Computed values

Formula; Space group; Theory; Calculated minimum direct band gap [eV]
Ba₂Fe₃O₇; P-42₁m; HSE; 1.17